Task: estimate the r2SCAN+U result for Ba2 Fe1 O6 Zr1 (space group #166).
Answer: volume 14 Å³ per atom

Q: What does r2SCAN+rVV10 give for vacancy-ordered double perovskite Rb2SnBr6 (space group Fm-3m)?
A: The density is 4.30 g/cm³, the energy above competing phases is -103 meV/atom and the cohesive energy is 2.96 eV/atom.

Q: What does HSE give for Hf1 La2 O8 W1 (space group #5)?
A: The net moment is 0.0 μB per atom.

Q: What does r²SCAN give for Al1 Ga1 Sb2 (space group #115)?
A: The density is 4.84 g/cm³, the energy above competing phases is 4 meV/atom and the cohesive energy is 3.13 eV/atom.

Q: What does r2SCAN+rVV10 give for Bi1 Tb1 Te3 (space group #12) (remark: 4f moments left out)?
A: The net moment is 0.0 μB per atom.

Q: What does r²SCAN give for I4 Tl1 Y1 (space group #2)?
A: The density is 4.77 g/cm³, the energy above competing phases is 30 meV/atom and the cohesive energy is 3.20 eV/atom.

Task: estimate the GGA-PBE result for Hf1 Mo2 Ti2 (space group #166).
Answer: volume 17 Å³ per atom

Task: estimate the GGA-PBE result for Be2 Co3 P1 (space group #164).
Answer: theoretical band gap 0.0 eV

Task: estimate the r2SCAN+rVV10 result for Be1 F6 Zn2 (space group #162).
Answer: net moment 0.0 μB per atom

Q: What does GGA-PBEsol give for rutile ZnF2 (space group P42/mnm)?
A: The lowest optical phonon at the zone centre (negative if imaginary) is 61.37 cm⁻¹, the mean lattice thermal conductivity at 300 K is 7.705 W/(m K), the lattice thermal conductivity across the c axis at 300 K is 6.745 W/(m K), the lattice thermal conductivity along the c axis at 300 K is 9.625 W/(m K) and the mean lattice thermal conductivity at 300 K with a single isotope of each element is 7.786 W/(m K).

Task: estimate the r²SCAN result for Bi2 Ni2 Sb1 Tl1 (space group #194) (no spin).
Answer: volume 24 Å³ per atom

Task: estimate the r²SCAN result for Li1 Ni1 Sb1 Zn1 (space group #216).
Answer: theoretical band gap 0.0 eV

Q: What does GGA-PBE give for B1 Ce1 Pt2 (space group #180)?
A: The net moment is 0.2 μB per atom.

Task: estimate the r²SCAN result for Al1 C1 Y1 (space group #63).
Answer: highest vibration at Γ, without the longitudinal shift 599 cm⁻¹, lowest optical vibration 157 cm⁻¹ and root-mean-square frequency of the vibrations 342 cm⁻¹

Q: What does r2SCAN+rVV10 give for Rb3AlC8Cl6 (space group P1)?
A: The density is 2.50 g/cm³ and the cohesive energy is 5.39 eV/atom.

Q: What does PET-OMat-S+D3(BJ) (machine-learned potential) give for a two-dimensional (2D) nanosheet of Bi1 Sb1 Te3 (space group #10) (2 layers)?
A: The cleavage energy is 0.4 J/m².

Task: estimate the GGA-PBE result for Nb2 Ta1 (space group #139).
Answer: bulk modulus 180 GPa

Q: What does GGA-PBE give for Mo2NbCN2 (space group I4mm)?
A: The energy of formation is -0.4 eV per atom.

Q: What does GGA-PBEsol give for Ag1 In3 Na2 S6 (space group #12) (remark: doubtful)?
A: The static permittivity is 20.

Task: estimate the optB88-vdW result for a two-dimensional (2D) nanosheet of Se2 Ti1.
Answer: theoretical band gap 0.0 eV

Task: estimate the HSE result for Li1 Lu2 Nb1 O6 (space group #146).
Answer: theoretical band gap 5.8 eV

Task: estimate the r²SCAN result for Al3 Be1 Hf2 (space group #194).
Answer: net moment 0.0 μB per atom

Q: What does GGA-PBE give for Ba1 Sb2 Sn1 (space group #122)?
A: The net moment is 0.0 μB per atom.

Q: What does rev-vdW-DF2 give for Cl1 Mo1 S1 (space group #216)?
A: The theoretical band gap is 0.8 eV.